Simulation summary

| formula | symmetry | theory | remark | result |
|---|---|---|---|---|
| RhCuAl4 | I422 | PET-MAD-S 1.6 (machine-learned potential) | - | unit cell volume (12 atoms) 180.7 Å³ |
| InAl5NSb5 | P3m1 | PBEsol | - | conventional cell volume 319.7 Å³; number of formula units Z 1; volume per atom 26.64 Å³ |
| Th(PO4)Br | P21/c | r2SCAN+rVV10 | - | unit cell volume 447.7 Å³; number of atoms in the cell 28 |
| VBr2 | P-3m1 | MACE-MPA-0+D3(BJ) (machine-learned potential) | - | unit cell volume 75.38 Å³; number of atoms in the cell 3; volume per atom 25.13 Å³ |
| Y2Cu5Be12 | Cm | PBE | - | unit cell volume (Z = 2) 424.8 Å³; volume per atom 11.18 Å³ |
| LaGaOSe2 | P4/nmm | PBEsol | - | unit cell volume (Z = 2) 207.6 Å³ |
| K4PtP2S8 | P-1 | r2SCAN+rVV10 | - | cell volume V (15 atoms) 381.4 Å³ |
| InAl2B2As5 | R3m | N12 | - | volume of the unit cell (hexagonal axes) 590.9 Å³; number of formula units Z 3; volume per atom 19.70 Å³ |
| Zr3Ge2 | P4/mbm | r2SCAN | - | cell volume V 194.9 Å³; number of formula units Z 2; volume per atom 19.49 Å³ |
| AgHg2InSe4 | Ama2 | r2SCAN | - | conventional cell volume (32 atoms) 923.6 Å³ |
| Cd2HgS2Te | P3m1 | PET-OMAD-S (machine-learned potential) | - | unit cell volume 167.0 Å³; number of formula units Z 1 |
| LuThCo8B2 | Cmmm | r2SCAN | - | cell volume (Z = 2) 294.7 Å³ |
| In2Ga2P3Sb | Cmm2 | LDA | - | conventional cell volume (16 atoms) 385.4 Å³ |
| SrAg3Co4O12 | Im-3 | r2SCAN+U | - | unit cell volume 409.2 Å³; number of formula units Z 2 |
| hexagonal Gd2O3 | P-3m1 | HISS | - | cell volume V (Z = 1) 70.68 Å³ |
| RuFe | Pm-3m | r2SCAN | doubtful | conventional cell volume (2 atoms) 26.27 Å³ |
| ZrTiN2 | I41/amd | PBEsol | - | unit cell volume 170.3 Å³; number of formula units Z 4; volume per atom 10.64 Å³ |
| VO2(R) | - | MACE-MPA-0 (machine-learned potential) | - | cell volume V (Z = 2) 62.05 Å³; volume per atom 10.34 Å³ |
| cubic Cs2HfBr6 | - | HSE06 | - | unit cell volume 1379 Å³; number of atoms in the cell 36; volume per atom 38.30 Å³ |
| BTe | Fmm2 | PET-MAD-S 1.6+D3(BJ) (machine-learned potential) | - | unit cell volume (16 atoms) 334.5 Å³; volume per atom 20.90 Å³ |
| La8Ir3AuTe4 | R-3m | r2SCAN+rVV10 | - | cell volume V (hexagonal axes) 1464 Å³; number of formula units Z 3 |
| CaTiF6 | Fm-3m | M06-SX | - | conventional cell volume 567.2 Å³; number of formula units Z 4 |
| Pt2InSe3 | P-3m1 | r2SCAN+rVV10 | - | unit cell volume 253.3 Å³; number of formula units Z 2 |
| KBa2BiO5 | Immm | LDA | - | unit cell volume (18 atoms) 324.0 Å³; volume per atom 18.00 Å³ |
| La3Ru3Ga | Cmcm | r2SCAN | - | unit cell volume (Z = 4) 626.9 Å³ |
| CaPd2Ge2 | I4/mmm | PBEsol | - | unit cell volume 183.9 Å³; number of atoms in the cell 10; volume per atom 18.39 Å³ |
| CuPt-ordered GaAlAs2 | - | PET-OMat-S+D3(BJ) (machine-learned potential) | - | unit cell volume (hexagonal axes) 274.3 Å³; number of formula units Z 3 |
| La2Cu3ZnGa4 | P-4m2 | r2SCAN | - | volume of the unit cell (Z = 1) 185.9 Å³; volume per atom 18.59 Å³ |
| Hf3ZrRu4Sb4 | P-43m | PBEsol | - | volume of the unit cell 244.5 Å³; number of formula units Z 1; volume per atom 20.38 Å³ |
| Ti3B2O | C2/m | r2SCAN | - | cell volume 258.7 Å³; number of formula units Z 4 |
| Ti3CrN4 | Pm-3m | r2SCAN | - | unit cell volume (Z = 1) 75.25 Å³ |
| CsPd2Sb | Pmmn | r2SCAN | - | cell volume (8 atoms) 237.0 Å³ |